Formula  Space group  Method  Sommerfeld coefficient γ [mJ/(mol K²)]
BaGeSi  P3m1  PBEsol with the coupling to phonons  2.20
AuPbBi  F-43m  PBEsol with the coupling to phonons  4.03
Hf2NH  P3m1  PBEsol with the coupling to phonons  1.97
Ca2AlGe2  P4/mbm  PBEsol with the coupling to phonons  10.04
CuTe  F-43m  PBEsol with the coupling to phonons  5.42
Sr2Pd2Cd  Immm  PBEsol with the coupling to phonons  6.56
LiSn  P2/m  PBEsol with the coupling to phonons  1.99
Ti2ON  R-3m  PBEsol with the coupling to phonons  5.82
ScMgZr  P4mm  PBEsol with the coupling to phonons  11.09
ThSbSe  P4/nmm  PBEsol with the coupling to phonons  3.95
SrAuSi  P-6m2  PBEsol with the coupling to phonons  5.57
CuTeSe  Pmn2_1  PBEsol with the coupling to phonons  5.35
Hf2V3Os  R-3m  PBEsol with the coupling to phonons  12.03
Th2PtSi3  Imm2  PBEsol with the coupling to phonons  7.87
LiScRuSn  F-43m  PBEsol with the coupling to phonons  10.76
RaPd2P  P4/nmm  PBEsol with the coupling to phonons  4.41
La2YTh  P4/mmm  PBEsol with the coupling to phonons  31.87
alpha-ThSi2-type calcium disilicide  -  PBEsol with the coupling to phonons  2.65
Lu2RuZn  Fm-3m  PBEsol with the coupling to phonons  7.54
TiTa6W  R3m  PBEsol with the coupling to phonons  46.35
ThGeH  Cmcm  PBEsol with the coupling to phonons  5.27
ZrTe4  P4/mcc  PBEsol with the coupling to phonons  4.65
ScRhH  P4/mmm  PBEsol with the coupling to phonons  2.69
HgCdPb3  I4mm  PBEsol with the coupling to phonons  10.54